[r²SCAN] NpO(SO4) [C2/c]: cell volume per atom = 16.0 A^3/atom
[r2SCAN+rVV10 with HSE06 band edges] BAs(110)/MgAl2O4(110) heterointerface: valence band step from the substrate to the film = 4.29 eV, conduction band step from the substrate to the film = -1.23 eV
[r2SCAN and r2SCAN+rVV10] Hg2PCl2 [C2/m]: max. polar LO freq. = 361 cm-1
[r²SCAN] orthorhombic CeCrS3 (cerium chromium sulfide) [Pnma]: electric field gradient Vzz at Cr = -2.33 ×10²¹ V/m², quadrupole asymmetry parameter for chromium = 0.57, unsigned quadrupole coupling constant (QCC) of Cr = 8.47 MHz, highest Cr NQR frequency = 4.46 MHz
[r²SCAN] HfAl3/GaN(000-1) metal-semiconductor junction: γ_int = -0.83 J/m^2
[r2SCAN+U shifted to the HSE06 gap] triclinic RbTlCoO3 (rubidium thallium cobalt oxide) [P-1]: principal refractive index at 589 nm (14° from b) = 1.95, n at 589 nm along the indicatrix axis 48° from the crystallographic c axis = 2.17, principal refractive index at 589 nm (38° from a) = 2.31
[HSE06 with spin–orbit coupling] AlN–In0.0625Al0.8125Ga0.125N heterointerface (substrate: Al0.5625Ga0.4375N(0001)): conduction band step from the first layer to the second layer = -0.622 eV, computed band gap Eg of the first layer = 5.39 eV, computed band gap Eg of the second layer = 4.68 eV
[r²SCAN] orthorhombic Sc2NiSn6 intermetallic [Cmmm]: intensity reflection coefficient at 450 nm = 58 %, intensity reflection coefficient at 550 nm = 59 %, intensity reflection coefficient at 633 nm = 61 %, intensity reflection coefficient at 650 nm = 62 %